Calculated properties

At the PET-OMAD-S (machine-learned potential) level, InGa2AlAs4 (space group Cm) shows a conventional cell volume of 385.5 Å³ and a number of formula units Z of 2.

At the DFT-PBE level, VRuO4 (space group Cmmm) shows a cell volume V of 122.9 Å³ and a number of formula units Z of 2.

According to DFT-r2SCAN, ZnMgNF (space group P-6m2, #187) has a unit cell volume of 47.52 Å³ and a number of formula units Z of 1.

According to HSEsol, zincblende aluminum arsenide has a conventional cell volume (8 atoms) of 180.6 Å³.

At the r2SCAN+rVV10 level, RbCsGeSeS<sub>2</sub> (space group C2/m, #12) shows a cell volume (24 atoms) of 794.2 Å³.

According to DFT-PBEsol, ordered Ga<sub>0.5</sub>Al<sub>0.5</sub>Sb (space group C222, #21) has a conventional cell volume of 182.9 Å³ and a number of atoms in the cell of 8.

According to DFT (LDA), InAl2BSb4 (space group R3m) has a unit cell volume (hexagonal axes) of 645.8 Å³ and a number of atoms in the cell of 24.

At the DFT-PBEsol level, NbBiSe<sub>4</sub> (space group Cmmm, #65) shows a unit-cell volume (12 atoms) of 329.5 Å³.

At the DFT-r2SCAN level, WS3 (space group P4/nmm) (remark: doubtful: it relaxed to a cell whose proportions differ from the given one's by over 8%) shows a unit cell volume of 241.2 Å³ and a number of atoms in the cell of 8.

According to SevenNet-l3i5 (machine-learned potential), Al<sub>3</sub>B<sub>2</sub>As<sub>5</sub> (space group R3m, #160) has a volume of the conventional unit cell (hexagonal axes, Z = 3) of 586.5 Å³.

At the DFT-r2SCAN level, YZrGa (space group I4/mmm) shows a cell volume of 284.9 Å³ and a number of atoms in the cell of 12.

At the MACE-MPA-0 (machine-learned potential) level, GaAlB<sub>4</sub> (space group Immm, #71) shows a unit cell volume of 108.5 Å³ and a number of formula units Z of 2.

According to DFT-PBEsol, LuLiTe<sub>2</sub> (space group R-3m, #166) has a volume of the conventional unit cell (hexagonal axes, Z = 3) of 318.6 Å³.

At the SevenNet-0 (machine-learned potential) level, ordered WGe<sub>0.5</sub>Si<sub>1.5</sub> (space group Cmmm, #65) shows a volume of the unit cell (24 atoms) of 340.0 Å³ and a volume per atom of 14.17 Å³.

At the r2SCAN+U level, cesium permanganate (CsMnO<sub>4</sub>) (space group Pnma, #62) shows a cell volume V (Z = 4) of 459.4 Å³ and a volume per atom of 19.14 Å³.

At the HSE03 level, PtRu<sub>3</sub> (space group Imm2, #44) shows a cell volume V (Z = 2) of 109.5 Å³ and a volume per atom of 13.69 Å³.